Computed values

Within r²SCAN+rVV10 shifted to the HSE06 gap, In₂Se₃ (Cc) is found to have a theoretical optical absorption onset relative to Eg of 0.15 eV, a photon energy at which the direct absorption coefficient reaches 10 μm⁻¹ of 2.70 eV, an absorption coefficient at 589 nm from direct transitions of 3.9 per μm and a photovoltaic efficiency limit of a 0.5 μm film from direct optical transitions of 27.4 %. CoCuMg₁₄O₁₆ (Pmmm) was studied in r²SCAN+U, where its electron effective mass along the a axis equals 1.5 m_0 and its b-axis electron effective mass equals 24 m_0. TlIn2CrBr6 (P21/c) was studied in r²SCAN+U+rVV10, where its zz component of the Cr electric-field-gradient tensor in its principal axis system equals 0.79 ×10²¹ V/m², its electric field gradient asymmetry η at the chromium nucleus equals 0.77, its Cr quadrupolar coupling constant CQ (absolute value) equals 2.87 MHz and its highest Cr NQR frequency equals 1.57 MHz. Within r²SCAN+rVV10, I₂PPa₂ (P-3m1) is found to have a magnetization M of 0.22 μ_B/atom. Within r2SCAN, glassy Fe₇₄Sn₂₆ (remark: a learned potential made the glass; some cells are partly ordered) is found to have a harmonic specific heat at 500 K of 0.337 J/(g K) and a harmonic specific heat at 600 K of 0.339 J/(g K). Within r2SCAN, In₆Rh₄Y (I-42m) is found to have a dNN(Rh–In) of 2.62 Å and a dNN(Y–Rh) of 3.19 Å. Within r2SCAN, GaLa₂PdSc (Cmmm) is found to have a magnetization M of 0.00 μ_B/atom. Within r²SCAN+SOC, holes in the valence band of AgO₈W₂Y (C2/m) is found to have a maximum power factor divided by relaxation time at room temperature of 10 ×10¹⁰ W/(m K² s), a maximum power factor divided by relaxation time at 600 K of 11 ×10¹⁰ W/(m K² s) and a maximum power factor divided by relaxation time at 900 K of 10 ×10¹⁰ W/(m K² s). Within r2SCAN, AcSc(BO3)2 (R-3) is found to have a dE_g/dP of 32.7 meV/GPa, a theoretical bandgap volume deformation potential αV of -4.11 eV, a theoretical change in the smallest direct energy gap per unit volumetric strain of -4.51 eV and a bulk modulus of 126 GPa. Within r2SCAN, BiNi₅Si (P4/mmm) is found to have a zz component of the Si electric-field-gradient tensor in its principal axis system of 0.98 ×10²¹ V/m², an electric field gradient asymmetry η at the silicon nucleus of 0.00, a zz component of the Bi electric-field-gradient tensor in its principal axis system of 4.23 ×10²¹ V/m², an electric field gradient asymmetry η at the bismuth nucleus of 0.00, a Bi quadrupolar coupling constant CQ (absolute value) of 43.2 MHz and a highest Bi NQR frequency of 7.20 MHz. CrGeNaS₃ (P2₁/m) was studied in HSE06, where its theoretical E_gap equals 1.78 eV. Within r²SCAN+SOC, C₄H₆ClCuN₁₀ (P2/c) (remark: The undoped crystal's own electrons and holes change the coefficient by 10 μV/K or more up to 10¹⁸ per cm³ at 300 K, up to 10²⁰ at 600 K and up to 10²⁰ at 900 K, and the second set's often at heavier doping and lower temperature too. Those values hang on the gap, and on giving electrons and holes the same relaxation time. r2SCAN usually makes a gap too narrow. HSE06 gives these bands a gap of 1.34 eV; The holes are so heavy that they may hop rather than move in bands, which the calculation assumes) is found to have an intrinsic S at room temperature (DOS scattering model) of 268 uV/K, an intrinsic S at T = 600 K (DOS scattering model) of 305 uV/K and an intrinsic S at T = 900 K (DOS scattering model) of 237 uV/K. Within r²SCAN+U, FeIn2O4 (I41/amd) is found to have an elastic stiffness C11 of 235 GPa, an elastic stiffness C12 of 93.5 GPa, an elastic stiffness C13 of 124 GPa, an elastic stiffness C33 of 233 GPa, an elastic stiffness C44 of 70.1 GPa and an elastic stiffness C66 of 27.9 GPa. Within r2SCAN, BaBiF₇ (Pa-3) is found to have a formation energy relative to the convex hull of 0.0 meV per atom, a cohesive energy of 3.99 eV per atom, a volumetric mass density of 6.27 g/cm³ and an E_form (SOC) of -2.766 eV per atom. Sc₂Se₃ (C2/c) was studied in r2SCAN, where its phonon contribution to the Helmholtz free energy (T = 50 K) equals 29 meV per atom, its phonon contribution to the Helmholtz free energy (T = 100 K) equals 26 meV per atom, its phonon contribution to the Helmholtz free energy (T = 200 K) equals 6 meV per atom, its phonon contribution to the Helmholtz free energy (T = 298 K) equals -24 meV per atom, its phonon contribution to the Helmholtz free energy (T = 600 K) equals -161 meV per atom and its phonon contribution to the Helmholtz free energy (T = 1000 K) equals -402 meV per atom. Cl₂HRb₃ (P-3m1) was studied in HSE06, where its theoretical E_gap equals 4.30 eV. Mg on Sc's site in Y3ScO6 (Cmc21) was studied in r²SCAN with HSE06 band edges, where its emission FWHM at room temperature for electron capture in charge state 0 equals 0.71 eV. FeNi₂ (Cmcm) was studied in r2SCAN, where its E_f equals 0.02 eV per atom. Within r2SCAN, MnS₈V₃ (P6₃mc) (at 600 kelvin) is found to have a frequency ω at which the normalized cumulative κL reaches 50% of 50 cm^-1 and a frequency ω at which the normalized cumulative κL reaches 90% of 91 cm^-1. Li5TaO5 (C2/c) was studied in r2SCAN, where its me* equals 0.78 m_0. Hf3ZrNi2 (Fmm2) was studied in r2SCAN, where its zz component of the Zr electric-field-gradient tensor in its principal axis system equals -9.32 ×10²¹ V/m², its electric field gradient asymmetry η at the zirconium nucleus equals 0.85, its Zr quadrupolar coupling constant CQ (absolute value) equals 39.6 MHz, its highest Zr NQR frequency equals 10.7 MHz, its zz component of the Ni electric-field-gradient tensor in its principal axis system equals -1.30 ×10²¹ V/m² and its electric field gradient asymmetry η at the nickel nucleus equals 0.12. Within r2SCAN, GdBiO3 (R-3) is found to have a formation energy relative to the convex hull of 81 meV per atom, a cohesive energy of 5.42 eV per atom, a volumetric mass density of 8.66 g/cm³ and an E_form (SOC) of -2.362 eV per atom. C₉H₁₃NO₃S₂ (Pmn2₁) was studied in r²SCAN+rVV10, where its E_f equals -0.26 eV per atom. Within r2SCAN, Ni₆PtSb (Fm-3m) is found to have an occupation n_5p per Sb atom of 3.6 and a band center ε_5p − EF of occupied Sb states of -5.61 eV.